Computed values

Within DFT-r2SCAN, InAlTeO6 [P-31c] is found to have an average Bader charge of In of 2.09 e, an average Bader charge of Al of 2.59 e, an average Bader charge of Te of 3.47 e and an average Bader charge of O of -1.36 e.
Within DFT-r2SCAN, AgIrF6 [I-4m2] is found to have a ΔEf of -1.55 eV atom⁻¹.
Within r²SCAN+rVV10, P-3m1 SrMg2As2(0001) on top of F-43m ZnSe(110) is found to have a work of separation of 0.684 J m⁻², a shortest nearest-neighbor distance across the interface of 2.51 Å and an interface dipole potential of -1.28 eV.
T′-Nd2CuO4 [I4/mmm] was studied in r²SCAN shifted to the HSE06 gap, where its long-wavelength refractive index equals 2.25, its electronic dielectric constant equals 5.08, its refractive index at 589 nm equals 2.43, its birefringence in the long-wavelength limit equals 0.431, its birefringence (λ = 589 nm) equals 0.638 and its photon energy at which the direct absorption coefficient reaches 1 μm⁻¹ equals 3.13 eV.
Within DFT-r2SCAN, NiIrO4 [I41md] is found to have a magnetisation μ0M of 0.20 T and a spin polarization at the Fermi level of 19 %.
Within r²SCAN+rVV10 shifted to the HSE06 gap, Na2MgHfTe4 [P2/m] is found to have a long-wavelength refractive index of 2.95, an electronic dielectric constant of 8.70, a refractive index at 589 nm of 3.69, a birefringence in the long-wavelength limit of 0.522, a birefringence (λ = 589 nm) of 1.000 and a photon energy at which the direct absorption coefficient reaches 1 μm⁻¹ of 0.92 eV.
glassy In29.4Si6.5Ge2.3O61.8 was studied in r²SCAN+rVV10 (remark: a learned potential made the glass), where its harmonic cV at 500 K equals 0.467 J/g·K and its harmonic cV at 600 K equals 0.484 J/g·K.
K2CeI5Br [Cm] was studied in MACE-MPA-0+D3(BJ) (machine-learned potential), where its volume equals 41.4 A^3/atom.
Within r²SCAN+rVV10, Fm-3m La(100) on top of Fm-3m CaSe(100) (remark: this method failed a lab check: work of separation) is found to have a work of separation of 0.74 J m⁻².
ordered Cd0.25Mg0.5Zn0.25S [P3m1] (P3m1 order with 10% unlike pairs) was studied in BLYP (remark: doubtful: it includes the strain energy of another functional's geometry), where its energy relative to the P3m1 ordering with 20% unlike pairs equals 0.755 meV/atom.
Within DFT-r2SCAN, CaPtGa3 [I4mm] is found to have a minimum Pt–Ga interatomic distance of 2.45 Å and a minimum Ca–Ga interatomic distance of 3.20 Å.
orthorhombic perovskite PrInO3 was studied in DFT-r2SCAN, where its dimensionless Fröhlich coupling strength for electrons equals 1.74, its electron-polaron binding energy Eb equals 105 meV, its polaronic electron mass equals 0.57 m_0, its Fröhlich α (holes) equals 3.12, its polaron binding energy Ep (holes) equals 191 meV and its effective mass of the hole polaron equals 2.5 m_0.
Within DFT-r2SCAN, GaTi5S8 [C2/m] is found to have an average Bader charge of Ga of 0.68 e, an average Bader charge of Ti of 1.70 e and an average Bader charge of S of -1.15 e.
Within DFT-r2SCAN, MnCoNbSi2 [I-4m2] (remark: not the ground state; doubtful) is found to have a minimum optical phonon frequency ω_min at the Γ point (imaginary modes negative) of 142.2 cm^-1.
Sr2ZrRuO6 [Fm-3m] was studied in DFT-r2SCAN, where its local magnetic moment on Ru equals 1.13 μ_B and its local magnetic moment on O equals 0.08 μ_B.
The (100) surface of Ca2Zr3O8 [C2/m] (10.5 Å film) was studied in DFT-r2SCAN, where its avg. NN distance rNN equals 2.106 Å, its extent of the slab's atomic coordinates along the surface normal equals 9.063 Å and its minimum interatomic distance equals 2.060 Å.
Within r²SCANh, of the electrons alone, at long wavelengths, Zr6Nb2O17 [C2] is found to have a birefringence of 0.064 and an optical index n of 2.300.
Within HSE06+D3(BJ), an ultrathin sheet of TiCl2 [R3m] (2 layers) is found to have a calculated E_gap of 1.36 eV.
La2Ir4CuSi3 [P-4m2] was studied in DFT-r2SCAN, where its average interband contribution to Im(ε) in the 800–2500 nm range equals 30.
A tellurium vacancy in TlBiTe2 [R-3m] (in the growth that favours it most) was studied in r²SCAN+rVV10 with HSE06 band edges (remark: further charges may be stable), where its midgap formation energy equals 1.17 eV.
Within DFT-r2SCAN, AuP [Imma] is found to have a C44 of 54.7 GPa, a C55 of 10.6 GPa and a C66 of 21.1 GPa.
A phosphorus dopant on a silicon site in Cu2HgSiTe3S [Cm] was studied in r²SCAN+rVV10 with HSE06 band edges, where its trap level Et − Ev (+/0) equals 0.70 eV and its trap depth Ec − Et (+/0) equals 0.09 eV.
Within DFT-r2SCAN, MgTiCoIr [F-43m] is found to have a plasma energy of 2.87 eV, a root-mean-square Fermi velocity of 3.69 ×10⁵ m/s and a ρ·λ of 23.6 ×10⁻¹⁶ Ω m².
HfSnS3 [Pnma] was studied in r²SCAN with spin–orbit coupling (remark: The undoped crystal's own electrons and holes change the coefficient by 10 μV/K or more up to 10¹⁸ per cm³ at 900 K, and the second set's often at heavier doping and lower temperature too. Those values hang on the gap, and on giving electrons and holes the same relaxation time. r2SCAN usually makes a gap too narrow. HSE06 gives these bands a gap of 1.67 eV), where its intrinsic Seebeck coefficient at 600 K equals -146 μV/K and its intrinsic Seebeck coefficient at 900 K equals -166 μV/K.